DFT results

crystal & symmetry & case & theory & remark & result \\
\hline
orthorhombic yttrium vanadate & Cmcm, No. 63 & H_i defect & r2SCAN with HSE06 band edges & - & zero-phonon transition energy for hole capture by the q = 0 defect 3.60 eV; reorganisation energy λ for hole capture by a centre of charge 0 1.15 eV; average phonon energy for hole capture in charge state 0 82 meV; lower limit on the Huang–Rhys factor for hole capture by a center of charge 0 14.0; classical hole capture barrier from the configuration coordinate diagram (initial charge 0) 1.31 eV; emission maximum assuming radiative hole capture by a center of charge 0 2.45 eV \\
rock-salt magnesium sulphide & Fm-3m, No. 225 & Cu_Mg defect & r2SCAN with HSE06 band edges & - & zero-phonon line energy E_ZPL for capture of an electron by the defect with charge 0 2.19 eV; reorganization energy for electron capture by the q = 0 defect 0.61 eV; mean phonon energy ħω for electron capture at q = 0 33 meV; lower bound on the electron–phonon coupling strength (Huang–Rhys S) for electron capture at defect charge 0 18.7; classical NMP barrier (e⁻ capture, initial charge state 0) 1.02 eV; luminescence peak if a centre of charge 0 captures an electron radiatively 1.58 eV \\
BaPd(SO4)2 & C2/m & interstitial H & r2SCAN with HSE06 band edges & - & zero-phonon transition energy for hole capture by the q = 0 defect 2.02 eV; reorganisation energy λ for hole capture by a centre of charge 0 1.07 eV; average phonon energy for hole capture in charge state 0 73 meV; lower limit on the Huang–Rhys factor for hole capture by a center of charge 0 14.7; classical hole capture barrier from the configuration coordinate diagram (initial charge 0) 0.21 eV; emission maximum assuming radiative hole capture by a center of charge 0 0.95 eV \\
orthorhombic hafnium dioxide & Pca21, No. 29 & Si_O defect, 4a site at (0.13, 0.43, 0.36) & r2SCAN with HSE06 band edges & further charges may be stable & zero-phonon line energy E_ZPL for capture of an electron by the defect with charge +3 3.07 eV; reorganization energy for electron capture by the q = +3 defect 1.05 eV; mean phonon energy ħω for electron capture at q = +3 54 meV; lower bound on the electron–phonon coupling strength (Huang–Rhys S) for electron capture at defect charge +3 19.3; classical NMP barrier (e⁻ capture, initial charge state +3) 0.98 eV; luminescence peak if a centre of charge +3 captures an electron radiatively 2.03 eV \\
4H-carborundum & - & Ge_C defect, Wyck. 2b, frac. coords. 1/3 2/3 0.44 & r2SCAN with HSE06 band edges & further charges may be stable & zero-phonon line energy E_ZPL for capture of an electron by the defect with charge +1 2.49 eV; reorganization energy for electron capture by the q = +1 defect 0.28 eV; mean phonon energy ħω for electron capture at q = +1 87 meV; lower bound on the electron–phonon coupling strength (Huang–Rhys S) for electron capture at defect charge +1 3.2; classical NMP barrier (e⁻ capture, initial charge state +1) 4.45 eV; luminescence peak if a centre of charge +1 captures an electron radiatively 2.21 eV \\
AlSb & F-43m & Sn on Sb's site & HSE & further charges may be stable & zero-phonon line energy E_ZPL for capture of an electron by the defect with charge 0 1.47 eV; reorganization energy for electron capture by the q = 0 defect 0.20 eV; mean phonon energy ħω for electron capture at q = 0 35 meV; lower bound on the electron–phonon coupling strength (Huang–Rhys S) for electron capture at defect charge 0 5.7; classical NMP barrier (e⁻ capture, initial charge state 0) 2.01 eV; luminescence peak if a centre of charge 0 captures an electron radiatively 1.27 eV \\
RbNa2BO3 & Pmmn & O vacancy, site 4f at 0.54 0.25 0.66 & r2SCAN with HSE06 band edges & further charges may be stable & zero-phonon transition energy for hole capture by the q = 0 defect 2.73 eV; reorganisation energy λ for hole capture by a centre of charge 0 1.29 eV; average phonon energy for hole capture in charge state 0 82 meV; lower limit on the Huang–Rhys factor for hole capture by a center of charge 0 15.7; classical hole capture barrier from the configuration coordinate diagram (initial charge 0) 0.40 eV; emission maximum assuming radiative hole capture by a center of charge 0 1.44 eV \\
hexagonal sodium hydrogen phosphoramidate & P63, No. 173 & F_O defect & r2SCAN with HSE06 band edges & - & zero-phonon transition energy for hole capture by the q = -1 defect 4.28 eV; reorganisation energy λ for hole capture by a centre of charge -1 1.87 eV; average phonon energy for hole capture in charge state -1 97 meV; lower limit on the Huang–Rhys factor for hole capture by a center of charge -1 19.3; classical hole capture barrier from the configuration coordinate diagram (initial charge -1) 0.78 eV; emission maximum assuming radiative hole capture by a center of charge -1 2.41 eV \\
tetragonal lead titanate & P4mm & terbium incorporated on the lead sublattice & HSE & further charges may be stable & zero-phonon transition energy for hole capture by the q = 0 defect 2.86 eV; reorganisation energy λ for hole capture by a centre of charge 0 0.78 eV; average phonon energy for hole capture in charge state 0 80 meV; lower limit on the Huang–Rhys factor for hole capture by a center of charge 0 9.8; classical hole capture barrier from the configuration coordinate diagram (initial charge 0) 1.38 eV; emission maximum assuming radiative hole capture by a center of charge 0 2.08 eV \\
monoclinic AsSF & P21/m, No. 11 & V_F defect & r2SCAN+rVV10 with HSE06 band edges & further charges may be stable & zero-phonon line energy E_ZPL for capture of an electron by the defect with charge +1 2.22 eV; reorganization energy for electron capture by the q = +1 defect 1.04 eV; mean phonon energy ħω for electron capture at q = +1 17 meV; lower bound on the electron–phonon coupling strength (Huang–Rhys S) for electron capture at defect charge +1 61.7; classical NMP barrier (e⁻ capture, initial charge state +1) 0.34 eV; luminescence peak if a centre of charge +1 captures an electron radiatively 1.18 eV \\
monoclinic In2Ba3P4 & C2/c, No. 15 & In_i defect & r2SCAN+rVV10 with HSE06 band edges & further charges may be stable & zero-phonon line energy E_ZPL for capture of an electron by the defect with charge +3 1.15 eV; reorganization energy for electron capture by the q = +3 defect 0.29 eV; mean phonon energy ħω for electron capture at q = +3 24 meV; lower bound on the electron–phonon coupling strength (Huang–Rhys S) for electron capture at defect charge +3 12.2; classical NMP barrier (e⁻ capture, initial charge state +3) 0.64 eV; luminescence peak if a centre of charge +3 captures an electron radiatively 0.86 eV \\
alpha-trisilicon tetranitride & - & Be_Si defect, Wyckoff position 6c at (0.09, 0.83, 0.29) & DD-RSH-CAM & further charges may be stable & zero-phonon line energy E_ZPL for capture of an electron by the defect with charge -1 4.86 eV; reorganization energy for electron capture by the q = -1 defect 1.03 eV; mean phonon energy ħω for electron capture at q = -1 94 meV; lower bound on the electron–phonon coupling strength (Huang–Rhys S) for electron capture at defect charge -1 10.9; classical NMP barrier (e⁻ capture, initial charge state -1) 3.55 eV; luminescence peak if a centre of charge -1 captures an electron radiatively 3.82 eV \\
monoclinic Ca4Si2O7F2 & P21/c, No. 14 & F_i defect & r2SCAN with HSE06 band edges & - & zero-phonon line energy E_ZPL for capture of an electron by the defect with charge 0 4.17 eV; reorganization energy for electron capture by the q = 0 defect 1.99 eV; mean phonon energy ħω for electron capture at q = 0 70 meV; lower bound on the electron–phonon coupling strength (Huang–Rhys S) for electron capture at defect charge 0 28.3; classical NMP barrier (e⁻ capture, initial charge state 0) 0.60 eV; luminescence peak if a centre of charge 0 captures an electron radiatively 2.19 eV \\
triclinic SnAu2K2S4 & P-1, No. 2 & Sb_Sn defect & r2SCAN+rVV10 with HSE06 band edges & - & zero-phonon transition energy for hole capture by the q = 0 defect 1.41 eV; reorganisation energy λ for hole capture by a centre of charge 0 0.62 eV; average phonon energy for hole capture in charge state 0 26 meV; lower limit on the Huang–Rhys factor for hole capture by a center of charge 0 23.9; classical hole capture barrier from the configuration coordinate diagram (initial charge 0) 0.26 eV; emission maximum assuming radiative hole capture by a center of charge 0 0.80 eV \\
Zn3BeTe4 & P-43m & Te vacancy & r2SCAN+rVV10 with HSE06 band edges & further charges may be stable & zero-phonon transition energy for hole capture by the q = -2 defect 1.42 eV; reorganisation energy λ for hole capture by a centre of charge -2 0.45 eV; emission maximum assuming radiative hole capture by a center of charge -2 0.97 eV; emission bandwidth at 300 K for hole capture by a center of charge -2 0.37 eV \\
monoclinic BaAs2O6 & C2/c, No. 15 & F_O defect, Wyck. 8f, x/a = 0.18, y/b = 0.38, z/c = 0.04 & r2SCAN with HSE06 band edges & - & zero-phonon transition energy for hole capture by the q = -1 defect 2.69 eV; reorganisation energy λ for hole capture by a centre of charge -1 1.62 eV; average phonon energy for hole capture in charge state -1 36 meV; classical hole capture barrier from the configuration coordinate diagram (initial charge -1) 0.18 eV; emission maximum assuming radiative hole capture by a center of charge -1 1.07 eV; emission bandwidth at 300 K for hole capture by a center of charge -1 0.73 eV \\
tetragonal SnCdCu2Te4 & I-42m, No. 121 & F_Te defect & r2SCAN+rVV10 with HSE06 band edges & - & zero-phonon transition energy for hole capture by the q = 0 defect 0.54 eV; reorganisation energy λ for hole capture by a centre of charge 0 0.32 eV; average phonon energy for hole capture in charge state 0 15 meV; lower limit on the Huang–Rhys factor for hole capture by a center of charge 0 21.6; classical hole capture barrier from the configuration coordinate diagram (initial charge 0) 0.04 eV \\
cubic calcium nitride fluoride & Fd-3m, No. 227 & Li_Ca defect & r2SCAN with HSE06 band edges & further charges may be stable & zero-phonon line energy E_ZPL for capture of an electron by the defect with charge 0 2.11 eV; reorganization energy for electron capture by the q = 0 defect 0.62 eV; mean phonon energy ħω for electron capture at q = 0 53 meV; lower bound on the electron–phonon coupling strength (Huang–Rhys S) for electron capture at defect charge 0 11.7; classical NMP barrier (e⁻ capture, initial charge state 0) 0.88 eV; luminescence peak if a centre of charge 0 captures an electron radiatively 1.48 eV \\
orthorhombic Sn3TiO8 & Immm, No. 71 & H_i defect & DD-RSH-CAM & further charges may be stable & zero-phonon transition energy for hole capture by the q = 0 defect 3.67 eV; reorganisation energy λ for hole capture by a centre of charge 0 1.13 eV; average phonon energy for hole capture in charge state 0 79 meV; lower limit on the Huang–Rhys factor for hole capture by a center of charge 0 14.3; emission maximum assuming radiative hole capture by a center of charge 0 2.54 eV \\
2H-tungsten(IV) selenide & P63/mmc, No. 194 & Se_W defect & HSE & - & zero-phonon transition energy for hole capture by the q = -1 defect 0.89 eV; reorganisation energy λ for hole capture by a centre of charge -1 0.04 eV; emission maximum assuming radiative hole capture by a center of charge -1 0.86 eV; emission bandwidth at 300 K for hole capture by a center of charge -1 0.10 eV \\
tetragonal In2TeSe4 & I4/m, No. 87 & As_Te defect & r2SCAN+rVV10 with HSE06 band edges & - & zero-phonon transition energy for hole capture by the q = -1 defect 1.49 eV; reorganisation energy λ for hole capture by a centre of charge -1 0.17 eV; emission maximum assuming radiative hole capture by a center of charge -1 1.32 eV; emission bandwidth at 300 K for hole capture by a center of charge -1 0.22 eV \\
scheelite-type lanthanum orthoarsenate & - & Si_As defect & r2SCAN with HSE06 band edges & - & zero-phonon line energy E_ZPL for capture of an electron by the defect with charge 0 4.59 eV; reorganization energy for electron capture by the q = 0 defect 1.31 eV; mean phonon energy ħω for electron capture at q = 0 59 meV; lower bound on the electron–phonon coupling strength (Huang–Rhys S) for electron capture at defect charge 0 22.2; classical NMP barrier (e⁻ capture, initial charge state 0) 2.05 eV; luminescence peak if a centre of charge 0 captures an electron radiatively 3.28 eV \\
NASICON-type rubidium zirconium phosphate & - & N_O defect, Wyck. 36f, x/a = 0.05, y/b = 0.21, z/c = 0.2 & r2SCAN with HSE06 band edges & - & zero-phonon line energy E_ZPL for capture of an electron by the defect with charge 0 3.72 eV; reorganization energy for electron capture by the q = 0 defect 1.57 eV; mean phonon energy ħω for electron capture at q = 0 79 meV; lower bound on the electron–phonon coupling strength (Huang–Rhys S) for electron capture at defect charge 0 19.9; luminescence peak if a centre of charge 0 captures an electron radiatively 2.14 eV \\
Bi25GaO39 & P1 & O vacancy, site 1a at 0.97 0.59 0.1 & r2SCAN with HSE06 band edges & further charges may be stable & zero-phonon transition energy for hole capture by the q = 0 defect 2.30 eV; reorganisation energy λ for hole capture by a centre of charge 0 0.87 eV; average phonon energy for hole capture in charge state 0 43 meV; lower limit on the Huang–Rhys factor for hole capture by a center of charge 0 20.4; classical hole capture barrier from the configuration coordinate diagram (initial charge 0) 0.58 eV; emission maximum assuming radiative hole capture by a center of charge 0 1.43 eV \\